DFT results

| Compound | Method | Remark | Result | measured |
|---|---|---|---|---|
| P21/c Mg3P2O8(011) on P2/c ZnWO4(110), fit 2 | r²SCAN+rVV10 with HSE06 band edges | - | valence band step from ZnWO4 to Mg3P2O8 -0.00375 eV; conduction band step from ZnWO4 to Mg3P2O8 2.89 eV | - |
| ZnGa2O4(111) [Fd-3m] on Rb2Se(111) [Fm-3m] | r²SCAN+rVV10 with HSE06 band edges | - | valence band step from Rb2Se to ZnGa2O4 -1.09 eV; conduction band step from Rb2Se to ZnGa2O4 0.703 eV | - |
| RbMnF3(100) [Pm-3m] on CuI(100) [F-43m] | r²SCAN+rVV10 with HSE06 band edges | - | valence band step from CuI to RbMnF3 -1.20 eV; conduction band step from CuI to RbMnF3 1.73 eV | - |
| Al2O3(01-12) [R-3c] on TeO2(100) [P4_12_12] | r²SCAN+rVV10 with HSE06 band edges | - | valence band step from TeO2 to Al2O3 -1.09 eV; conduction band step from TeO2 to Al2O3 2.98 eV | - |
| MgSiAs2(001) [I-42d] on AlInAs2(001) [P-4m2] [zincblende (100)], coincidence cell 2 | r²SCAN+rVV10 | not checked against measurements | valence band step from AlInAs2 to MgSiAs2 -0.15 eV; conduction band step from AlInAs2 to MgSiAs2 0.16 eV | - |
| P-3m1 Li2CeP2(0001) on R-3m SnSb2Te4(0001) | r²SCAN+rVV10 with HSE06 band edges | - | valence band step from SnSb2Te4 to Li2CeP2 -0.342 eV; conduction band step from SnSb2Te4 to Li2CeP2 0.875 eV | - |
| Ca2ZnN2(110) [I4/mmm] on GaSe(0001) [P-6m2] | r²SCAN+rVV10 with HSE06 band edges | - | valence band step from GaSe to Ca2ZnN2 1.10 eV; conduction band step from GaSe to Ca2ZnN2 0.922 eV | - |
| AlAs(110) [F-43m] on ZnSe(110) [F-43m] | HSE06 hybrid DFT | - | valence band step from ZnSe to AlAs 0.65 eV | the interface of AlAs with ZnSe: valence band offset 0.2 eV (in size, (001) face, Se-rich interface) |
| Zr3GeO8(001) [I-42m] on GeAsSe(001) [Pnna] | r²SCAN+rVV10 with HSE06 band edges | - | valence band step from GeAsSe to Zr3GeO8 -1.86 eV; conduction band step from GeAsSe to Zr3GeO8 1.57 eV | - |
| ZrS3(001) [P2_1/m] on ZnTe(110) [F-43m] | r²SCAN+rVV10 with HSE06 band edges | - | valence band step from ZnTe to ZrS3 -1.09 eV; conduction band step from ZnTe to ZrS3 -1.16 eV | - |
| HoAuSn(110) [F-43m] on BeO2H2(001) [P2_12_12_1] | r²SCAN+rVV10 with HSE06 band edges | 4f levels left out | valence band step from BeO2H2 to HoAuSn 5.68 eV; conduction band step from BeO2H2 to HoAuSn -1.88 eV | - |
| Ba4Sb2O(001) [I4/mmm] on Ba2ZnO3(001) [C2/c] | r²SCAN+rVV10 with HSE06 band edges | - | valence band step from Ba2ZnO3 to Ba4Sb2O 3.18 eV; conduction band step from Ba2ZnO3 to Ba4Sb2O -0.33 eV | - |